La3ScAs4 (Pm-3m) by PET-OMAD-S (machine-learned potential) → excess enthalpy over a mechanical mixture of Fm-3m ScAs and Fm-3m LaAs 92.02 meV/atom